At the r²SCAN+rVV10 level, amorphous aluminum calcium boron oxynitride (Ca/(Al+Ca+B) = 0.19, B/(Al+Ca+B) = 0.16, N/(N+O) = 0.05) (remark: a learned potential made the glass) shows a dielectric constant (electronic part) of 2.79 and an ε(0) of 8.81.